First-principles data

YAl2Si2 (P-3m1); anisotropic Eliashberg theory in PBEsol; superconducting temperature by anisotropic Eliashberg theory 0.0 K